DFT results

At the r²SCAN+rVV10 level, Hg1 I2 O6 (space group #4) shows an elastic constant C11 of 68.0 GPa, an elastic constant C12 of 42.5 GPa, an elastic constant C13 of 31.6 GPa, an elastic constant C22 of 69.4 GPa, an elastic constant C23 of 37.2 GPa and an elastic constant C33 of 68.2 GPa.
According to r²SCAN, Ir1 Mn3 (space group #63) has an elastic constant C11 of 251 GPa, an elastic constant C12 of 103 GPa, an elastic constant C13 of 58.6 GPa, an elastic constant C22 of 250 GPa, an elastic constant C23 of 59.2 GPa and an elastic constant C33 of 301 GPa.
According to r²SCAN+rVV10, Co2 Pd1 S12 Ta4 (space group #12) has an elastic constant C44 of 24.7 GPa, an elastic constant C55 of 4.6 GPa, an elastic constant C66 of 17.3 GPa, an elastic constant C15 of 3.4 GPa, an elastic constant C25 of 0.3 GPa and an elastic constant C35 of -12.2 GPa.
According to r²SCAN, Ca1 In2 Zn1 (space group #63) has an elastic constant C11 of 86.5 GPa, an elastic constant C12 of 29.9 GPa, an elastic constant C13 of 43.0 GPa, an elastic constant C22 of 80.3 GPa, an elastic constant C23 of 18.4 GPa and an elastic constant C33 of 92.4 GPa.
According to r²SCAN, Al3 Co1 Nb3 Si2 (space group #189) has an elastic constant C11 of 277 GPa, an elastic constant C12 of 133 GPa, an elastic constant C13 of 137 GPa, an elastic constant C33 of 253 GPa and an elastic constant C44 of 128 GPa.
At the r²SCAN+U level, CeH2CP2O6 (space group #12) shows an elastic constant C11 of 73.4 GPa, an elastic constant C12 of 20.4 GPa, an elastic constant C13 of 19.0 GPa, an elastic constant C22 of 141 GPa, an elastic constant C23 of 35.1 GPa and an elastic constant C33 of 83.3 GPa.
According to r²SCAN+U, Zr11VO24 (space group P1) has an elastic constant C11 of 286 GPa, an elastic constant C12 of 160 GPa, an elastic constant C13 of 143 GPa, an elastic constant C22 of 334 GPa, an elastic constant C23 of 138 GPa and an elastic constant C33 of 350 GPa.
According to r²SCAN, Co8 La3 P8 Sr1 (space group #123) has an elastic constant C11 of 230 GPa, an elastic constant C12 of 35.3 GPa, an elastic constant C13 of 92.5 GPa, an elastic constant C33 of 122 GPa, an elastic constant C44 of 64.7 GPa and an elastic constant C66 of 72.6 GPa.